DFT results

PBEsol, harmonic gives orthorhombic CrV4CN4 (Amm2) an upper bound over lower bound of the lowest phononic bandgap from DFT-PBEsol (taken as 1 without a gap) of 1, a zero-point vibrational energy calculated with PBEsol of 90.2 meV atom⁻¹, a PBEsol vibrational entropy S_vib at 298 K of 103 J/(mol K) and a harmonic Cv(298 K) from PBEsol of 161 J/(mol K).

r2SCAN, quasi-harmonic to first order, at constant pressure, with the electrons' part, if any gives LiBaF3 (Pm-3m) a heat capacity at constant pressure at room temperature (r2SCAN) of 115.5 J/(mol K).

PET-OMat, anharmonic (SCPH), at 300 K, on a structure that the potential relaxed and DFT didn't predicts that YCoNi4 (P6/mmm) (temperature: 300) has an equilibrium volume at room temperature (SCPH, MLIP) of 13.70 Å³/atom and a SCPH vibrational entropy S_vib at room temperature (MLIP) of 188.4 J/(mol K).

harmonic phonons (r2SCAN+U, with PBEsol+U's Born charges) gives orthorhombic LiCo2AlO4 (Cmmm) (element: Li) a r2SCAN+U top-to-bottom frequency ratio of the first phonon gap (1 if gapless) of 1, a zero-point energy (r2SCAN+U) of 67.6 meV atom⁻¹, a r2SCAN+U vibrational entropy S_vib at 298 K of 133.6 J/(mol K), a harmonic isochoric heat capacity at 298 K from r2SCAN with a Hubbard U correction of 152.8 J/(mol K), a phonon band centre of Li (r2SCAN with a Hubbard U correction) of 278 1/cm and a r2SCAN+U mean force constant of Li of 35 N/m.

PET-OMAD-S (machine-learned potential) gives GeSiC2 (P-4m2) an entropy at 298.15 K of 46.76 J/(mol K).

PBEsol, harmonic, at constant volume gives rhombohedral K2Ti(BO3)2 (R-3m) a harmonic Cv(298 K) from PBEsol of 187 J/(mol K).

PET-OMAD-S (machine-learned potential) predicts that antifluorite Li2O has a direction-averaged CLTE at room temperature of 20.76 ppm/K, a macroscopic Grüneisen parameter at room temperature of 1.363, a Cp(300 K) of 53.79 J/(mol K) and an entropy at 298.15 K of 36.60 J/(mol K). In experiments on Li2O (Fm-3m), the linear thermal expansion coefficient is 33.6 10⁻⁶/K (298 to 1273 K), the heat capacity is 54.1 J/(mol K) (298 K) and the standard entropy is 37.57 J/(mol K) (298 K).

PET-OMAD-S (machine-learned potential) predicts that rhombohedral ordered Cd0.5Zn0.5Se (R3m) has a lowest optical-branch frequency at the BZ center (negative for an imaginary mode) of 42.45 1/cm, a direction-averaged CLTE at room temperature of 6.081 ppm/K, a macroscopic Grüneisen parameter at room temperature of 0.638, a Cp(300 K) of 47.96 J/(mol K) and an entropy at 298.15 K of 79.18 J/(mol K).

PET-OMAD-S (machine-learned potential) predicts that monoclinic ordered Sr0.5Ca0.5Cd2P2 (C2/m) has a direction-averaged CLTE at room temperature of 14.89 ppm/K, a macroscopic Grüneisen parameter at room temperature of 1.439, a Cp(300 K) of 119.75 J/(mol K) and an entropy at 298.15 K of 180.15 J/(mol K).

PET-OMAD-S (machine-learned potential) gives cubic ordered Al0.75Ga0.25Sb (P-43m) a direction-averaged CLTE at room temperature of 4.161 ppm/K, a macroscopic Grüneisen parameter at room temperature of 0.467, a Cp(300 K) of 46.10 J/(mol K) and an entropy at 298.15 K of 68.42 J/(mol K).

PBEsol gives CdZnS2 (P-4m2) a lowest optical-branch frequency at the BZ center (negative for an imaginary mode) of 61.85 1/cm, an orientationally averaged electronic relative permittivity εr,∞ of 6.276, a direction-averaged CLTE at room temperature of 5.365 ppm/K, a macroscopic Grüneisen parameter at room temperature of 0.646, a Cp(300 K) of 91.68 J/(mol K) and an entropy at 298.15 K of 131.84 J/(mol K).

PBEsol predicts that LaPb3Te4 (Pm-3m) has a direction-averaged CLTE at room temperature of 16.50 ppm/K, a macroscopic Grüneisen parameter at room temperature of 1.858, a Cp(300 K) of 205.92 J/(mol K) and an entropy at 298.15 K of 429.28 J/(mol K).